DFT results

In the lab, BaWO4 (I41/a) shows a linear thermal expansion coefficient of 23 10⁻⁶/K (tetragonal, along c), a heat capacity of 133.8 J/(mol K) (298 K) and a standard entropy of 154.1 J/(mol K) (298 K). When scheelite-type barium tungsten oxide (BaWO4) (space group I4_1/a, tetragonal) is calculated with PET-OMAD-S (machine-learned potential), the direction-averaged CLTE at 300 K is 12.30 ×10⁻⁶ K⁻¹, the Grüneisen parameter at 300 K is 1.121, the CP(T = 300 K) is 118.74 J/(mol K) and the S at 298.15 K is 158.10 J/(mol K).

When ErAsTe (space group Pnma) is calculated with DFT-r2SCAN, the Cv (T = 50 K) is 31.8 J/(mol K), the Cv (T = 100 K) is 57.6 J/(mol K), the Cv (T = 200 K) is 69.9 J/(mol K), the Cv (T = 298 K) is 72.6 J/(mol K), the Cv (T = 600 K) is 74.1 J/(mol K) and the Cv (T = 1000 K) is 74.7 J/(mol K).